Simulation summary

| Crystal | Symmetry | Theory | Result |
|---|---|---|---|
| KSb2F7 | P21/c | r2SCAN+rVV10 | unit-cell volume (40 atoms) 635.6 Å³ |
| La2MnReIn10 | I4/mmm | DFT-PBEsol | unit cell volume (28 atoms) 674.4 Å³; volume per atom 24.09 Å³ |
| InGaAs$_2$ | P3m1 | DFT (LDA) | conventional cell volume 100.8 Å³; number of formula units Z 1 |
| La$_2$YFeRu$_2$Si$_6$ | C2 | PET-OMat-S (machine-learned potential) | conventional cell volume 444.3 Å³; number of formula units Z 2 |
| BeSe$_2$ | Pnnm | PET-MAD-S 1.6 (machine-learned potential) | volume of the conventional unit cell 106.6 Å³; number of atoms in the cell 6; volume per atom 17.77 Å³ |
| Hg$_5$Se$_4$Te | R3m | r2SCAN+rVV10 | cell volume V (hexagonal axes) 903.3 Å³; number of atoms in the cell 30 |
| NaAgBr4 | P-1 | r2SCAN+rVV10 | volume of the unit cell 172.4 Å³; number of atoms in the cell 6 |
| Ti$_{20}$Ga$_7$Sn$_8$ | C2/m | DFT (r2SCAN) | unit cell volume (Z = 2) 1238 Å³ |
| Ba$_2$TiSnO$_6$ | P4/mmm | DFT-PBEsol | unit-cell volume 132.9 Å³; number of formula units Z 1 |
| Mn$_5$Cu$_4$As$_4$ | C2/m | DFT-PBE | unit cell volume (Z = 2) 366.1 Å³ |
| omega-phase titanium | - | MEAM (force field) | volume of the conventional unit cell 53.24 Å³; number of atoms in the cell 3; volume per atom 17.75 Å³ |
| AgInSTe | I2$_1$2$_1$2$_1$ | r2SCAN0 | cell volume V 459.9 Å³; number of formula units Z 4; volume per atom 28.74 Å³ |